{"compound": "Sc₅Ir₆Sn", "space_group": "C2/m", "system": "neutral Ir on the Sc site (site 2 of 3), 24-atom host supercell", "method": "r2SCAN", "average outward movement of the atoms coordinating the defect site [Å]": -0.033, "largest displacement magnitude among host-lattice atoms [Å]": 0.158}
{"compound": "C13H12S2", "space_group": "P21212", "method": "r²SCAN+rVV10", "bulk modulus [GPa]": 12}